DFT results

Crystal  Space group  Functional  Result
ZrMoN2  P-6m2  SevenNet-l3i5 (machine-learned potential)  C44 118.5 GPa; ν (Hill average) 0.358; longitudinal sound velocity vl (polycrystalline) 7.362 km/s; polycrystalline transverse sound velocity 3.462 km/s; θD^el 518.8 K
Ru2Ge3  I4/mmm  PBEsol  C44 72.34 GPa; largest on-site spin moment 0.384 Bohr magnetons; direction-averaged Drude plasma frequency 4.431 eV; intraband plasma frequency ωp (E ∥ ab) 4.677 eV; Drude ħω_p (c-axis component) 3.894 eV; ⟨ρλ⟩ (orientational average) 11.57 10⁻¹⁶ Ω m²